Computed values

Compound & Symmetry & Case & Method & Result & observed \\
\hline
BiO(NO$_3$) (bismuthyl nitrate) & No. 39 & - & r2SCAN+rVV10 & energy above the convex hull 43 meV atom⁻¹; atomisation energy per atom 3.89 eV atom⁻¹; density ρ 6.08 g cm⁻³; DFT+SOC formation energy -0.690 eV atom⁻¹ & BiO(NO3) (phase not stated): density 4.93 g/cm³ (298 K) \\
Tl$_2$Cu(SO$_4$)$_2$·6H$_2$O & No. 14 & - & r2SCAN+U & EFG V$_{zz}$ (Tl) 2.96 ×10²¹ V/m²; Tl quadrupolar asymmetry parameter η$_Q$ 0.67; EFG V$_{zz}$ (Cu) -21.9 ×10²¹ V/m²; Cu quadrupolar asymmetry parameter η$_Q$ 0.37; magnitude of C$_Q$(Cu) 116 MHz; highest zero-field quadrupole resonance frequency of the Cu nuclei 59.5 MHz & - \\
RbUO$_2$(NO$_3$)$_3$ (rubidium uranyl nitrate) & No. 167 & - & r2SCAN meta-GGA & vibrational Helmholtz energy A$_{vib}$ at 50 K 93 meV atom⁻¹; vibrational Helmholtz energy A$_{vib}$ at 100 K 89 meV atom⁻¹; vibrational Helmholtz energy A$_{vib}$ at 200 K 74 meV atom⁻¹; vibrational Helmholtz energy A$_{vib}$ at 298 K 52 meV atom⁻¹; vibrational Helmholtz energy A$_{vib}$ at 600 K -46 meV atom⁻¹; vibrational Helmholtz energy A$_{vib}$ at 1000 K -227 meV atom⁻¹ & - \\
ordered Mg$_{0.5}$Hg$_{0.5}$Te(11$\bar{2}$0) surface & No. 156 & 4.6 Å thick & r2SCAN meta-GGA & surface electron affinity (EA) 3.3 eV & - \\
benitoite-type BaSnSi3O9 & - & point defect V_Si & r2SCAN with HSE06 band edges & unpaired electron number in the q = -4 state 0.00 & - \\
Y$_2$Ir$_2$Cu & No. 71 & - & r2SCAN meta-GGA & rms Fermi velocity √⟨v_F²⟩ 0.45 ×10⁶ m/s; ω$_{log}$ 11 meV; coupling-weighted RMS phonon energy 13 meV; λ⟨ω²⟩ 74 meV²; phonon energy at which the cumulative electron-phonon coupling λ(ω) reaches half its total 10 meV; energy of the highest-frequency phonon mode 28 meV & - \\
cubic ZnS(110)/Cs$_2$PtC$_2$(10$\bar{1}$0) heterojunction & - & - & r2SCAN+rVV10 with HSE06 band edges & barrier height for holes going from the film to the substrate -3.89 eV; barrier height for electrons going from the substrate to the film -2.00 eV & - \\
Fdd2 Sr3P4(010) on I4/mmm Sr4P2O(101) & - & - & r2SCAN+rVV10 with HSE06 band edges & barrier height for holes going from the film to the substrate -0.157 eV; barrier height for electrons going from the substrate to the film -0.562 eV & - \\
kilchoanite (tricalcium disilicate) & - & - & an estimate of Ce³⁺'s light (r2SCAN+U ΔSCF and a learned potential's force constants) & Ce(III) luminescence Stokes shift (est.) 0.30 eV; predicted full width at half maximum of each of the two Ce³⁺ emission sub-bands at 300 K 230 meV & - \\
CaY3Ag4 & P4/mmm & - & r2SCAN meta-GGA & average QTAIM charge of Ca 1.33 e; average QTAIM charge of Y 1.60 e; average QTAIM charge of Ag -1.53 e & - \\
BaAu$_2$BiSb & No. 129 & - & r2SCAN+rVV10 & nearest-neighbour Au–Sb distance 2.66 Å; nearest-neighbour Au–Bi distance 2.95 Å; nearest-neighbour Ba–Au distance 3.58 Å & - \\
GeB$_4$O$_7$ & No. 31 & - & r2SCAN meta-GGA & Ge root mean square displacement (1D RMSD) at 0 K 0.040 Å; B root mean square displacement (1D RMSD) at 0 K 0.048 Å; O root mean square displacement (1D RMSD) at 0 K 0.048 Å & - \\
FeNiAs$_4$ & No. 10 & - & r2SCAN meta-GGA & maximum local magnetic moment 0.98 μB; saturation magnetisation μ_0M_s 0.00 T; magnitude of the spin polarization at the Fermi level 0.00 %; magnetic energy difference ΔE = E$_{other}$ − E$_{FM}$ (lowest-energy other order) -6 meV per magnetic atom & - \\
Ga$_2$Al & No. 123 & - & r2SCAN meta-GGA & shear modulus G 7.9 GPa; Young's modulus 22.7 GPa; transverse contraction ratio 0.44; density ρ 5.18 g cm⁻³; bulk modulus 54.1 GPa; A^U 1.2 & - \\
Ag$_2$O(110)/GaP(110) stack & - & - & r2SCAN+rVV10 & separation work 1.82 J/m2; d$_{min}$ (film–substrate) 1.87 Å; interface dipole barrier -0.88 eV & - \\
orthorhombic cesium lead tribromide & - & - & r2SCAN meta-GGA & elastic stiffness c33 20.8 GPa & - \\